DFT results

## IrTi6N in P-1
r²SCAN results
free-carrier plasma energy without interband screening: 2.15 eV
minimum Drude plasma frequency over polarization directions: 1.62 eV
ħω of the lowest plasmon: 16.26 eV
percentage of solar radiation absorbed by an opaque slab: 43 %
visible transmittance T_vis at a film thickness of 10 nm: 18 %
hyperbolic bandwidth: 0.00 eV

## YbEuSi4N7 in P6_3mc
r²SCAN results
free-carrier plasma energy without interband screening: 0.46 eV
minimum Drude plasma frequency over polarization directions: 0.07 eV
ħω of the lowest plasmon: 19.84 eV
percentage of solar radiation absorbed by an opaque slab: 84 %
visible transmittance T_vis at a film thickness of 10 nm: 91 %
hyperbolic bandwidth: 0.00 eV

## La2RhAuZn in P21/m
r²SCAN results
free-carrier plasma energy without interband screening: 2.93 eV
minimum Drude plasma frequency over polarization directions: 2.34 eV
ħω of the lowest plasmon: 11.72 eV
negative of the ratio of the real to the imaginary part of the permittivity at 633 nm: 0.11
percentage of solar radiation absorbed by an opaque slab: 42 %
visible transmittance T_vis at a film thickness of 10 nm: 29 %

## Sr2InAl in P4/mmm
r²SCAN results
free-carrier plasma energy without interband screening: 5.32 eV
minimum Drude plasma frequency over polarization directions: 5.07 eV
ħω of the lowest plasmon: 10.18 eV
negative of the ratio of the real to the imaginary part of the permittivity at 633 nm: 0.51
percentage of solar radiation absorbed by an opaque slab: 35 %
visible transmittance T_vis at a film thickness of 10 nm: 32 %

## Co3Y4Ge8 in Pmm2
r²SCAN results
free-carrier plasma energy without interband screening: 3.79 eV
minimum Drude plasma frequency over polarization directions: 1.53 eV
ħω of the lowest plasmon: 16.39 eV
percentage of solar radiation absorbed by an opaque slab: 48 %
visible transmittance T_vis at a film thickness of 10 nm: 29 %
hyperbolic bandwidth: 0.00 eV

## Al3Cu6PdLa2 in P2/m
r²SCAN results
free-carrier plasma energy without interband screening: 4.25 eV
minimum Drude plasma frequency over polarization directions: 3.63 eV
ħω of the lowest plasmon: 12.86 eV
negative of the ratio of the real to the imaginary part of the permittivity at 633 nm: 0.51
percentage of solar radiation absorbed by an opaque slab: 36 %
visible transmittance T_vis at a film thickness of 10 nm: 36 %

## Fe4WNb in F-43m
r²SCAN results
free-carrier plasma energy without interband screening: 3.50 eV
ħω of the lowest plasmon: 20.67 eV
percentage of solar radiation absorbed by an opaque slab: 38 %
visible transmittance T_vis at a film thickness of 10 nm: 14 %
avg. Im ε_inter for λ from 800 to 2500 nm: 54

## Sn4Rh3NiBa2 in P-4m2
r²SCAN results
free-carrier plasma energy without interband screening: 3.84 eV
minimum Drude plasma frequency over polarization directions: 1.99 eV
ħω of the lowest plasmon: 11.34 eV
negative of the ratio of the real to the imaginary part of the permittivity at 633 nm: 0.49
percentage of solar radiation absorbed by an opaque slab: 39 %
visible transmittance T_vis at a film thickness of 10 nm: 38 %